SevenNet-l3i5 (machine-learned potential) predicts that triclinic MnGa2S2Se2 (space group No. 1) has a conventional cell volume of 168.6 Å³ and a number of atoms in the cell of 7.

DFT-PBEsol gives BaSrZr2O6 (space group P4/mmm) a conventional cell volume of 144.2 Å³, a number of formula units Z of 1 and a volume per atom of 14.42 Å³.

DFT-r2SCAN gives V3GeN (space group Cmcm) a conventional cell volume of 234.5 Å³, a number of formula units Z of 4 and a volume per atom of 11.73 Å³.

DFT (LDA) gives tetragonal Pb2HfSnO6 (space group No. 123) a conventional cell volume (Z = 1) of 134.7 Å³.

DFT-PBE predicts that CaAl2Si2-type BaCd2As2 has a conventional cell volume (5 atoms) of 141.4 Å³ and a volume per atom of 28.29 Å³.

DFT-PBEsol gives orthorhombic LiFe2ZnAs2 (space group No. 51) a conventional cell volume of 167.3 Å³ and a number of formula units Z of 2.

PET-OMat-S+D3(BJ) (machine-learned potential) gives tetragonal LiSbSe2 (space group No. 141) a conventional cell volume (16 atoms) of 351.3 Å³.

DFT-PBE predicts that orthorhombic PrW2B6 (space group No. 71) has a conventional cell volume of 193.7 Å³ and a number of formula units Z of 2.

r²SCAN+D3(BJ) predicts that sudovikovite (PtSe2) has a conventional cell volume (3 atoms) of 62.87 Å³ and a volume per atom of 20.96 Å³.

DFT-r2SCAN predicts that rhombohedral Co2(CN2)3 (space group No. 167) has a conventional cell volume (hexagonal axes, Z = 6) of 639.5 Å³.

GFN1-xTB (tight binding) gives orthorhombic In4NP3 (space group No. 38) a conventional cell volume of 389.5 Å³, a number of atoms in the cell of 16 and a volume per atom of 24.34 Å³.

DFT-PBEsol predicts that CsAuO (space group Cmcm) has a conventional cell volume of 356.0 Å³ and a number of atoms in the cell of 12.

PET-MAD-S 1.6 (machine-learned potential) gives monoclinic Lu2Y2N3F3 (space group No. 6) a conventional cell volume of 144.3 Å³ and a number of atoms in the cell of 10.

DFT-PBE predicts that Pt2GeSi (space group P21/m) has a conventional cell volume of 129.8 Å³ and a number of formula units Z of 2.

DFT-r2SCAN predicts that rhombohedral Rb2K2ZnP2 (space group No. 166) has a conventional cell volume (hexagonal axes, Z = 3) of 761.4 Å³.

r²SCAN+rVV10 gives monoclinic InGeI2Br (space group No. 8) a conventional cell volume (Z = 4) of 696.3 Å³ and a volume per atom of 34.81 Å³.

HSE06+D3 gives monoclinic S (space group No. 15) a conventional cell volume (40 atoms) of 1120 Å³.

N12 gives orthorhombic Be2HgZnTe4 (space group No. 25) a conventional cell volume of 212.1 Å³, a number of formula units Z of 1 and a volume per atom of 26.51 Å³.

PET-OMat-S (machine-learned potential) predicts that K2CdGeSe4 (space group I-4) has a conventional cell volume of 515.7 Å³ and a number of atoms in the cell of 16.

DFT-PBEsol predicts that monoclinic In4Al3P6As (space group No. 8) has a conventional cell volume of 656.3 Å³ and a number of atoms in the cell of 28.

rVV10 gives Sc3BiSe4Cl4 (space group Cm) a conventional cell volume (24 atoms) of 641.4 Å³ and a volume per atom of 26.73 Å³.

SevenNet-0 (machine-learned potential) predicts that AgTlGeF6 (space group P312) has a conventional cell volume of 172.0 Å³ and a number of atoms in the cell of 9.

r²SCAN+D4 predicts that rhombohedral La3SbO3F3 (space group No. 166) has a conventional cell volume (hexagonal axes) of 1063 Å³ and a number of atoms in the cell of 60.

PET-OMAD-S (machine-learned potential) gives orthorhombic In3Al2N2Sb3 (space group No. 44) a conventional cell volume (Z = 2) of 454.3 Å³.